In4NSb3 in R3m by MACE-MPA-0 (machine-learned potential) -> volume of the unit cell (hexagonal axes) 734.4 Å³, number of formula units Z 3
FeCo6Pd2 in No. 12 by MACE-MPA-0 (machine-learned potential) -> unit cell volume (Z = 2) 221.2 Å³
IrGa2O6 in No. 58 by MACE-MPA-0 (machine-learned potential) -> cell volume V 201.0 Å³, number of atoms in the cell 18
SrY12Co6 in No. 204 by r²SCAN -> cell volume (Z = 2) 989.5 Å³, volume per atom 26.04 Å³
WCl3Br in C2/m by rev-vdW-DF2 -> cell volume 483.6 Å³, number of formula units Z 4
Ti3WRu2 in No. 123 by HISS -> unit cell volume (Z = 1) 88.19 Å³
Rb2GdScO4 in No. 7 by r²SCAN -> unit cell volume 337.8 Å³, number of atoms in the cell 16, volume per atom 21.11 Å³
pseudo-hollandite TlCr5Se8 by r2SCAN+D3 (remark: D3 may have made this false) -> cell volume V 596.1 Å³, number of atoms in the cell 28
Zr9C8Sb2 in No. 166 by r²SCAN -> unit cell volume (hexagonal axes) 883.5 Å³, number of atoms in the cell 57
Ti3Rh6SnGe2 in No. 71 by HSE12 -> unit-cell volume 343.3 Å³, number of formula units Z 2
aluminium selenide in No. 44 by r²SCAN -> cell volume V (10 atoms) 253.1 Å³, volume per atom 25.31 Å³
Ta4W in No. 166 by GGA-PBEsol -> unit cell volume (hexagonal axes, Z = 3) 257.9 Å³
ordered Sn0.2Ge0.1Si0.7 in No. 44 by GGA-PBEsol -> volume of the unit cell (20 atoms) 456.2 Å³
zircon-type yttrium orthoarsenate by PW91 -> unit cell volume (Z = 4) 326.9 Å³, volume per atom 13.62 Å³
Co3Ga2Al2 in No. 166 by r²SCAN -> unit cell volume (hexagonal axes, Z = 3) 270.7 Å³, volume per atom 12.89 Å³
BaSrSbH in Cmcm by HSE -> unit cell volume (Z = 4) 512.3 Å³, volume per atom 32.02 Å³
Sr3Ca4 in No. 139 by PET-MAD-S 1.6 (machine-learned potential) (remark: doubtful: it relaxed to a cell whose proportions differ from the given one's by over 8%) -> volume of the conventional unit cell (Z = 2) 675.1 Å³
YPd3Au4 in No. 71 by PET-OMat-S (machine-learned potential) -> unit cell volume (Z = 2) 284.4 Å³
Ba3MoO6 in R-3 by GGA-PBEsol -> cell volume (hexagonal axes) 1076 Å³, number of formula units Z 6
CsCl-type ruthenium monoaluminide by GGA-PBEsol -> cell volume 26.36 Å³, number of atoms in the cell 2, volume per atom 13.18 Å³
K2AuAs in Cmcm by GGA-PBEsol -> unit cell volume (Z = 4) 460.8 Å³
TaNbC in P2/m by GGA-PBEsol -> unit cell volume (Z = 2) 82.20 Å³, volume per atom 13.70 Å³
LiAg3Hg2Si2Se8 in No. 1 by GGA-PBEsol -> unit cell volume 396.1 Å³, number of atoms in the cell 16
BaMg5Ga3 in No. 63 by r²SCAN -> volume of the conventional unit cell 877.0 Å³, number of formula units Z 4
tetratantalum hafnium pentacarbide in No. 12 by GGA-PBEsol -> cell volume 223.5 Å³, number of formula units Z 2
Pb3ZrNb2O9 in No. 8 by GGA-PBEsol -> unit cell volume (30 atoms) 407.6 Å³
InBr in Pm-3m by r²SCAN -> conventional cell volume (2 atoms) 62.55 Å³
In4Te2S in No. 18 by r2SCAN+rVV10 -> unit cell volume (56 atoms) 1670 Å³
Heusler LiPd2Ge in Fm-3m by vdW-DF-cx -> cell volume (Z = 4) 216.6 Å³, volume per atom 13.54 Å³
In4PBiSb2 in Amm2 by HISS -> volume of the unit cell 521.7 Å³, number of formula units Z 2, volume per atom 32.60 Å³
Cs2NpF7 in No. 15 by r2SCAN+U -> volume of the unit cell 742.4 Å³, number of formula units Z 4
In2SiGeO7 in No. 8 by GGA-PBE -> volume of the unit cell 285.7 Å³, number of atoms in the cell 22